At the r2SCAN meta-GGA level, Y2C in P63/mmc shows a ΔE_hull of 34 meV per atom, a cohesive energy per atom of 5.67 eV per atom, a N(E_F) of 0.41 per eV per atom, a bare electronic specific heat coefficient γ of 2.88 mJ/(mol K²) and a mass density of 4.50 g cm⁻³.